Calculations on Cu1 Fe3 Ni2 O24 P6 (R3, no. 146) with r²SCAN+U yield a plasma frequency of 0.54 eV, a rms Fermi velocity of 0.61 ×10⁵ m/s, a resistivity times mean free path of 117 ×10⁻¹⁶ Ω m², a lowest plasma frequency of 0.41 eV, a highest plasma frequency of 0.60 eV and a resistivity times mean free path along best axis of 101 ×10⁻¹⁶ Ω m².
With r2SCAN, we obtain for Ca6 Mg23 (Fm$\bar{3}$m, no. 225) a plasma frequency of 2.95 eV, a rms Fermi velocity of 4.00 ×10⁵ m/s and a resistivity times mean free path of 24.6 ×10⁻¹⁶ Ω m².